{"formula": "MnFe2Pd3Ni6", "sg": "Pmm2", "xc": "DFT (r2SCAN)", "unit cell volume [Å³]": 146.6, "number of atoms in the cell": 12, "volume per atom [Å³]": 12.21}
{"formula": "YScInN3", "sg": "I4mm", "xc": "r²SCAN+rVV10", "unit cell volume [Å³]": 154.6, "number of atoms in the cell": 12, "volume per atom [Å³]": 12.88}
{"formula": "KB4CN3", "sg": "P-6m2", "xc": "DFT (r2SCAN)", "unit cell volume (Z = 1) [Å³]": 128.2}
{"formula": "B19 Mg0.5Cd0.5", "xc": "DFT (PBEsol)", "unit cell volume [Å³]": 81.85, "number of atoms in the cell": 4}
{"formula": "rock-salt lead telluride", "sg": "Fm-3m", "xc": "DFT (PBE)", "unit cell volume (Z = 4) [Å³]": 286.7}
{"formula": "Sr3BiBr3", "sg": "I4132", "xc": "r²SCAN+rVV10", "unit cell volume [Å³]": 2135, "number of formula units Z": 8, "volume per atom [Å³]": 38.12}
{"formula": "AsGaSe2Te", "sg": "R3m", "xc": "PBE+D3(BJ)", "unit cell volume (hexagonal axes, 15 atoms) [Å³]": 353.1}
{"formula": "Mg2V2O7", "sg": "P-1", "xc": "DFT (r2SCAN)", "unit cell volume (22 atoms) [Å³]": 265.3}
{"formula": "SmRbSe2", "sg": "R-3m", "xc": "r²SCAN+rVV10", "unit cell volume (hexagonal axes) [Å³]": 377.9, "number of formula units Z": 3, "volume per atom [Å³]": 31.49}
{"formula": "C8H9NO3", "sg": "P2_1", "xc": "r²SCAN+rVV10", "unit cell volume (Z = 2) [Å³]": 377.6, "volume per atom [Å³]": 8.990}
{"formula": "Al3Ag", "sg": "Pmmn", "xc": "DFT (PBEsol)", "unit cell volume (Z = 2) [Å³]": 129.4}
{"formula": "InAlAsBi", "sg": "Pmm2", "xc": "DFT (PBEsol)", "unit cell volume (4 atoms) [Å³]": 118.9}
{"formula": "GaInAuCa", "sg": "C2/m", "xc": "DFT (r2SCAN)", "unit cell volume [Å³]": 345.3, "number of atoms in the cell": 16, "volume per atom [Å³]": 21.58}
{"formula": "CuInSn6", "sg": "R-3", "xc": "DFT (PBEsol)", "unit cell volume (hexagonal axes) [Å³]": 603.2, "number of formula units Z": 3}
{"formula": "Rh2W", "sg": "I4/mmm", "xc": "DFT (r2SCAN)", "unit cell volume [Å³]": 86.66, "number of atoms in the cell": 6}
{"formula": "Ti5Cr", "sg": "P-62m", "xc": "DFT (PBEsol)", "unit cell volume (6 atoms) [Å³]": 94.95}
{"formula": "CuAu-ordered GaP0.5As0.5", "sg": "P-4m2", "xc": "DFT (r2SCAN)", "unit cell volume [Å³]": 85.76, "number of atoms in the cell": 4}
{"formula": "SbHCl2", "sg": "Pnma", "xc": "r²SCAN+D4", "unit cell volume (Z = 4) [Å³]": 398.4, "volume per atom [Å³]": 24.90}
{"formula": "SnAu2SrSe3S", "sg": "P1", "xc": "PET-MAD-S 1.6 (machine-learned potential)", "unit cell volume [Å³]": 222.3, "number of formula units Z": 1, "volume per atom [Å³]": 27.78}
{"formula": "SnGa6", "sg": "P4/nbm", "xc": "DFT (r2SCAN)", "unit cell volume (14 atoms) [Å³]": 274.2}
{"formula": "Ga4Si2TeSe", "sg": "I-4", "xc": "DFT (r2SCAN)", "unit cell volume [Å³]": 391.0, "number of formula units Z": 2, "volume per atom [Å³]": 24.44}
{"formula": "ZnSiN2", "sg": "R-3m", "xc": "TPSS", "unit cell volume (hexagonal axes) [Å³]": 104.2, "number of formula units Z": 3}
{"formula": "L12 YPd3", "sg": "Pm-3m", "xc": "rev-vdW-DF2", "unit cell volume (4 atoms) [Å³]": 69.14}
{"formula": "AgBC4N4 (silver tetracyanoborate)", "sg": "P-43m", "xc": "DFT-LDA", "unit cell volume (10 atoms) [Å³]": 179.7, "volume per atom [Å³]": 17.97}
{"formula": "IrLi2AgH6", "sg": "P-3m1", "xc": "PET-MAD-S 1.6+D3(BJ) (machine-learned potential)", "unit cell volume (Z = 1) [Å³]": 100.3}
{"formula": "CdNiCo2N", "sg": "P4/mmm", "xc": "DFT (r2SCAN)", "unit cell volume [Å³]": 56.22, "number of atoms in the cell": 5}
{"formula": "Ti2EuPbO6", "sg": "Cmmm", "xc": "DFT (r2SCAN)", "unit cell volume (20 atoms) [Å³]": 240.4}
{"formula": "VCrGaC", "sg": "P63mc", "xc": "r²SCAN+rVV10", "unit cell volume [Å³]": 90.32, "number of formula units Z": 2, "volume per atom [Å³]": 11.29}
{"formula": "MoV4Ti", "sg": "F-43m", "xc": "DFT (PBEsol)", "unit cell volume [Å³]": 337.1, "number of formula units Z": 4, "volume per atom [Å³]": 14.04}
{"formula": "Rb3NbCO8", "sg": "Cm", "xc": "DFT (PBEsol)", "unit cell volume (Z = 2) [Å³]": 445.7, "volume per atom [Å³]": 17.14}
{"formula": "ScH6B", "sg": "Pban", "xc": "DFT (PBE)", "unit cell volume (Z = 2) [Å³]": 116.3}
{"formula": "CuInTe2 (copper indium telluride)", "sg": "Pmn2_1", "xc": "PET-MAD-S 1.6 (machine-learned potential)", "unit cell volume (Z = 2) [Å³]": 242.9, "volume per atom [Å³]": 30.36}